| compound | space group | system | functional | result |
|---|---|---|---|---|
| Pt₂Al intermetallic | Pnma | - | r2SCAN | longest distance from Al to its first shell of neighbours 2.905 Å |
| Ag₃Au₅Al₆ intermetallic | Amm2 | at 2.5 GPa | r2SCAN | longest distance from Al to its first shell of neighbours 3.421 Å; change in volume -2.049 % |